Calculated properties

orthorhombic SnZnN2 [Pna2_1]
functional: r²SCAN+rVV10
conventional cell volume (Z = 4): 214.2 Å³